When Sr18Ni13O42 [P1] is calculated with r2SCAN+U, the formation enthalpy is -2.05 eV atom⁻¹.

We ran r2SCAN on TiPdAuGa [F-43m] and found that its formation enthalpy is -0.50 eV atom⁻¹.

When orthorhombic Bi2TeS2 [Pnma] is calculated with r2SCAN, the formation enthalpy is -0.34 eV atom⁻¹.

When tetragonal HfTiAg2 [P4mm] is calculated with OFR2, the formation enthalpy is -0.08 eV atom⁻¹.

We ran r2SCAN on hexagonal BaLaSi4N7 [P63mc] and found that its formation enthalpy is -1.36 eV atom⁻¹.

When trigonal LiBa3Mo2O9 [P-3m1] is calculated with r2SCAN+U, the formation enthalpy is -2.67 eV atom⁻¹.

We ran MACE-MPA-0 (machine-learned potential) on monoclinic La4Hf3ZrGe4 [C2/m] and found that its formation enthalpy is -0.62 eV atom⁻¹.

We ran PET-OMAD-S+D3(BJ) (machine-learned potential) on tetragonal BeZn2CdSe4 [P-42m] and found that its formation enthalpy is -0.58 eV atom⁻¹.

When tetragonal Mg5Hg2Ga [I4/mcm] is calculated with r2SCAN, the formation enthalpy is -0.20 eV atom⁻¹.

When orthorhombic NbMoN [Pmn21] is calculated with BEEF-vdW, the formation enthalpy is -0.53 eV atom⁻¹.

When orthorhombic RhSbO4 [Pnc2] is calculated with r2SCAN, the formation enthalpy is -1.28 eV atom⁻¹.

When BaPd2P4 [I4/mmm] is calculated with r2SCAN+rVV10 (remark: doubtful: it includes the strain energy of another functional's geometry), the formation enthalpy is -0.76 eV atom⁻¹.

When Zr6Ta3IrRh2 [Cmmm] is calculated with BEEF-vdW, the formation enthalpy is -0.40 eV atom⁻¹.

We ran r2SCAN on TiNb3Ga2C2 [P3m1] and found that its formation enthalpy is -0.68 eV atom⁻¹.

We ran r2SCAN+rVV10 on Ba2ScPaS6 [P21/c] and found that its formation enthalpy is -2.27 eV atom⁻¹.

When tetragonal CaCuAl [P4/nmm] is calculated with r2SCAN, the formation enthalpy is -0.28 eV atom⁻¹.

We ran r2SCAN+rVV10 on Rb4IrSbCl12 [P4/mmm] and found that its formation enthalpy is -1.60 eV atom⁻¹.

We ran SevenNet-l3i5 (machine-learned potential) on trigonal Cs2RuF6 [P-3m1] and found that its formation enthalpy is -2.40 eV atom⁻¹.

We ran PBEsol on monoclinic BaSrTiS4 [P21/m] and found that its formation enthalpy is -1.84 eV atom⁻¹.

We ran r2SCAN+rVV10 on trigonal CsLiCeCl6 [P-31c] and found that its formation enthalpy is -2.28 eV atom⁻¹.

When monoclinic Li4FeSi2O7 [Cc] is calculated with r2SCAN+U, the formation enthalpy is -2.61 eV atom⁻¹.

We ran r2SCAN on tetragonal Co4Ni15Pt [P4/mmm] and found that its formation enthalpy is -0.01 eV atom⁻¹.

When monoclinic MgCrCl4 [C2/c] is calculated with r2SCAN+U+rVV10, the formation enthalpy is -1.74 eV atom⁻¹.

We ran r2SCAN on monoclinic Tl2HgF8 [C2/m] and found that its formation enthalpy is -1.86 eV atom⁻¹.